Simulation summary

barium lanthanum oxide (Ba3La4O9) (R3), p-type transport | r²SCAN + spin-orbit coupling | absolute Seebeck coefficient S(T = 900 K) at doping level N = 1e+18 cm⁻³ 796 μV K⁻¹ | absolute Seebeck coefficient S(T = 900 K) at doping level N = 1e+19 cm⁻³ 597 μV K⁻¹ | absolute Seebeck coefficient S(T = 900 K) at doping level N = 1e+20 cm⁻³ 399 μV K⁻¹ | absolute Seebeck coefficient S(T = 900 K) at doping level N = 1e+21 cm⁻³ 201 μV K⁻¹
SrNH (Pnma), holes | r²SCAN + spin-orbit coupling | absolute Seebeck coefficient S(T = 900 K) at doping level N = 1e+18 cm⁻³ 760 μV K⁻¹ | absolute Seebeck coefficient S(T = 900 K) at doping level N = 1e+19 cm⁻³ 562 μV K⁻¹ | absolute Seebeck coefficient S(T = 900 K) at doping level N = 1e+20 cm⁻³ 367 μV K⁻¹ | absolute Seebeck coefficient S(T = 900 K) at doping level N = 1e+21 cm⁻³ 190 μV K⁻¹
gallium aluminum antimonide (GaAlSb2) (I-42d), p-type transport | HSE06 + spin-orbit coupling | absolute Seebeck coefficient S(T = 900 K) at doping level N = 1e+18 cm⁻³ 569 μV K⁻¹ | absolute Seebeck coefficient S(T = 900 K) at doping level N = 1e+19 cm⁻³ 374 μV K⁻¹ | absolute Seebeck coefficient S(T = 900 K) at doping level N = 1e+20 cm⁻³ 193 μV K⁻¹ | absolute Seebeck coefficient S(T = 900 K) at doping level N = 1e+21 cm⁻³ 78 μV K⁻¹
monoclinic nickel diphosphide, p-type transport | r²SCAN + spin-orbit coupling (remark: The undoped crystal's own electrons and holes change the coefficient by 10 μV/K or more up to 10¹⁹ per cm³ at 600 K and up to 10²⁰ at 900 K, and the second set's often at heavier doping and lower temperature too. Those values, of which some even have their sign reversed, hang on the gap, and on giving electrons and holes the same relaxation time. r2SCAN usually makes a gap too narrow) | absolute Seebeck coefficient S(T = 900 K) at doping level N = 1e+18 cm⁻³ -167 μV K⁻¹ | absolute Seebeck coefficient S(T = 900 K) at doping level N = 1e+19 cm⁻³ -71 μV K⁻¹ | absolute Seebeck coefficient S(T = 900 K) at doping level N = 1e+20 cm⁻³ 332 μV K⁻¹ | absolute Seebeck coefficient S(T = 900 K) at doping level N = 1e+21 cm⁻³ 199 μV K⁻¹
skutterudite rhodium triarsenide, negative charge carriers (e⁻) | r²SCAN + spin-orbit coupling (remark: The undoped crystal's own electrons and holes change the coefficient by 10 μV/K or more up to 10²⁰ per cm³ at 300 K, up to 10²⁰ at 600 K and up to 10²⁰ at 900 K, and the second set's often at heavier doping and lower temperature too. Those values, of which some even have their sign reversed, hang on the gap, and on giving electrons and holes the same relaxation time. r2SCAN can close a real gap. HSE06 gives these bands a gap of 0.04 eV) | absolute Seebeck coefficient S(T = 900 K) at doping level N = 1e+18 cm⁻³ 30 μV K⁻¹ | absolute Seebeck coefficient S(T = 900 K) at doping level N = 1e+19 cm⁻³ 18 μV K⁻¹ | absolute Seebeck coefficient S(T = 900 K) at doping level N = 1e+20 cm⁻³ -104 μV K⁻¹ | absolute Seebeck coefficient S(T = 900 K) at doping level N = 1e+21 cm⁻³ -163 μV K⁻¹
1T-titanium diselenide, p-type transport | r²SCAN + spin-orbit coupling (remark: The undoped crystal's own electrons and holes change the coefficient by 10 μV/K or more up to 10²⁰ per cm³ at 300 K, up to 10²¹ at 600 K and up to 10²¹ at 900 K, and the second set's often at heavier doping and lower temperature too. Those values, of which some even have their sign reversed, hang on the overlap, and on giving electrons and holes the same relaxation time. r2SCAN can close a real gap. HSE06 gives these bands no gap) | absolute Seebeck coefficient S(T = 900 K) at doping level N = 1e+18 cm⁻³ -16 μV K⁻¹ | absolute Seebeck coefficient S(T = 900 K) at doping level N = 1e+19 cm⁻³ -15 μV K⁻¹ | absolute Seebeck coefficient S(T = 900 K) at doping level N = 1e+20 cm⁻³ -10 μV K⁻¹ | absolute Seebeck coefficient S(T = 900 K) at doping level N = 1e+21 cm⁻³ 36 μV K⁻¹
zinc beryllium telluride (ZnBe2Te3) (Cc), p-type transport | HSE06 + spin-orbit coupling | absolute Seebeck coefficient S(T = 900 K) at doping level N = 1e+18 cm⁻³ 597 μV K⁻¹ | absolute Seebeck coefficient S(T = 900 K) at doping level N = 1e+19 cm⁻³ 400 μV K⁻¹ | absolute Seebeck coefficient S(T = 900 K) at doping level N = 1e+20 cm⁻³ 213 μV K⁻¹ | absolute Seebeck coefficient S(T = 900 K) at doping level N = 1e+21 cm⁻³ 79 μV K⁻¹
SrCaGeS4 (P2_1/m), p-type transport | HSE06 + spin-orbit coupling | absolute Seebeck coefficient S(T = 900 K) at doping level N = 1e+18 cm⁻³ 687 μV K⁻¹ | absolute Seebeck coefficient S(T = 900 K) at doping level N = 1e+19 cm⁻³ 489 μV K⁻¹ | absolute Seebeck coefficient S(T = 900 K) at doping level N = 1e+20 cm⁻³ 292 μV K⁻¹ | absolute Seebeck coefficient S(T = 900 K) at doping level N = 1e+21 cm⁻³ 105 μV K⁻¹
barium aluminum telluride (BaAl2Te4) (Cccm), negative charge carriers (e⁻) | r²SCAN + spin-orbit coupling | absolute Seebeck coefficient S(T = 900 K) at doping level N = 1e+18 cm⁻³ -499 μV K⁻¹ | absolute Seebeck coefficient S(T = 900 K) at doping level N = 1e+19 cm⁻³ -304 μV K⁻¹ | absolute Seebeck coefficient S(T = 900 K) at doping level N = 1e+20 cm⁻³ -133 μV K⁻¹
Na3In(PO4)2 (C2/m), p-type transport | HSE06 + spin-orbit coupling | absolute Seebeck coefficient S(T = 900 K) at doping level N = 1e+18 cm⁻³ 760 μV K⁻¹ | absolute Seebeck coefficient S(T = 900 K) at doping level N = 1e+19 cm⁻³ 561 μV K⁻¹ | absolute Seebeck coefficient S(T = 900 K) at doping level N = 1e+20 cm⁻³ 364 μV K⁻¹ | absolute Seebeck coefficient S(T = 900 K) at doping level N = 1e+21 cm⁻³ 176 μV K⁻¹
titanium nickel indium antimonide (Ti2Ni2InSb) (I-42d), p-type transport | HSE06 + spin-orbit coupling | absolute Seebeck coefficient S(T = 900 K) at doping level N = 1e+18 cm⁻³ -144 μV K⁻¹ | absolute Seebeck coefficient S(T = 900 K) at doping level N = 1e+19 cm⁻³ 14 μV K⁻¹ | absolute Seebeck coefficient S(T = 900 K) at doping level N = 1e+20 cm⁻³ 362 μV K⁻¹ | absolute Seebeck coefficient S(T = 900 K) at doping level N = 1e+21 cm⁻³ 198 μV K⁻¹
strontium aluminum silicide (SrAl2Si2) (P-3m1), negative charge carriers (e⁻) | r²SCAN + spin-orbit coupling (remark: The undoped crystal's own electrons and holes change the coefficient by 10 μV/K or more up to 10²⁰ per cm³ at 300 K, up to 10²⁰ at 600 K and up to 10²⁰ at 900 K, and the second set's often at heavier doping and lower temperature too. Those values hang on the overlap, and on giving electrons and holes the same relaxation time. r2SCAN can close a real gap. HSE06 gives these bands no gap) | absolute Seebeck coefficient S(T = 900 K) at doping level N = 1e+18 cm⁻³ -58 μV K⁻¹ | absolute Seebeck coefficient S(T = 900 K) at doping level N = 1e+19 cm⁻³ -59 μV K⁻¹ | absolute Seebeck coefficient S(T = 900 K) at doping level N = 1e+20 cm⁻³ -70 μV K⁻¹ | absolute Seebeck coefficient S(T = 900 K) at doping level N = 1e+21 cm⁻³ -75 μV K⁻¹